Computed values

At the DFT-HSE06 level, antifluorite dilithium selenide shows a theoretical minimum direct band gap of 4.39 eV and a theoretical SOC-corrected band gap of 3.68 eV.
According to DFT-r2SCAN, the (01-12) α-aluminum orthoarsenate surface (top layer O, then O) has an energy of occupied surface states above the valence band maximum of 0.20 eV, an onset of empty surface states below the bulk CB edge of 0.21 eV and a scalar surface stress ½ Tr f (positive if tensile) of -0.1 N/m.
At the r2SCAN+U, scaled to measurement level, MgZnB2O5 (space group P-1) shows a Mn²⁺ emission energy (r2SCAN+U) of 1.79 eV.
At the r2SCAN + SOC level, electron carriers in orthorhombic strontium bismuth tantalum oxide (space group Aea2) shows a Seebeck coefficient at 600 K and a carrier concentration of 1e+18 cm⁻³ of -562 uV/K, a Seebeck coefficient at 600 K and a carrier concentration of 1e+19 cm⁻³ of -365 uV/K, a Seebeck coefficient at 600 K and a carrier concentration of 1e+20 cm⁻³ of -184 uV/K and a Seebeck coefficient at 600 K and a carrier concentration of 1e+21 cm⁻³ of -65 uV/K.
According to DFT-r2SCAN, orthorhombic Cs$_{3}$Li$_{2}$I$_{5}$ (cesium lithium iodide) (space group Imm2) has a lowest zone-center optical phonon frequency (negative if imaginary) of 25.70 1/cm, an ε$_{∞}$ (isotropic average) of 3.076 and a static refractive index n(0) averaged over directions of 1.754.
According to r2SCAN+rVV10, monoclinic Rb$_{3}$YAc$_{2}$Te$_{6}$ (rubidium yttrium actinium telluride) (space group C2/m) has an energy above the convex hull of 11 meV atom⁻¹, an E$_{coh}$ of 4.18 eV atom⁻¹, a crystal density of 5.29 g/cm³ and a formation energy E$_{f}$ calculated with spin–orbit coupling (SOC) of -1.711 eV atom⁻¹.
At the r2SCAN+rVV10 with HSE06 band edges level, monolayer SnS in contact with AuAl$_{2}$ (111) (remark: the sheet didn't stay whole; this method failed a lab check: a barrier's change between two contacts, against spectra) shows a Schottky barrier to the conduction band of 0.841 eV and a Schottky barrier to the valence band of 1.297 eV.
At the r2SCAN+rVV10 level, monoclinic PdSb$_{2}$S$_{4}$ (space group P2$_{1}$/c) shows a stiffness coefficient c$_{11}$ of 30.9 GPa, a stiffness coefficient c$_{12}$ of 17.1 GPa, a stiffness coefficient c$_{13}$ of 26.3 GPa, a stiffness coefficient c$_{22}$ of 85.8 GPa, a stiffness coefficient c$_{23}$ of 30.9 GPa and a stiffness coefficient c$_{33}$ of 88.1 GPa.
At the r2SCAN+rVV10 level, ScAuSn (110) (F-43m) with a BaAu$_{2}$P$_{4}$ (001) (Fddd) overlayer shows a minimum interfacial distance of 2.54 angstrom.
At the WC level, orthorhombic RbC (rubidium carbide) (space group Immm) shows a mean atomic volume of 29.3 Å^3/atom.
According to DD-PBE0, orthorhombic SnHg$_{2}$Cd$_{2}$S$_{5}$ (tin mercury cadmium sulfide) (space group Imm2) has a theoretical bandgap of 0.92 eV.
According to r2SCAN+rVV10 shifted to the HSE06 gap, Cs2KAuO2 (space group P42/mnm) has a long-wavelength limit of the optical refractive index n$_{∞}$ of 1.92, an electronic dielectric constant of 3.68, a refractive index at 589 nm of 2.00, a birefringence in the long-wavelength limit of 0.040, a double refraction for 589 nm light of 0.044 and an Abbe value of 14.